DFT results

formula, symmetry, theory, volume of the conventional unit cell (Z = 1) [Å³]
Ba2SrTi3O9, P4/mmm, r2SCAN meta-GGA, 187.1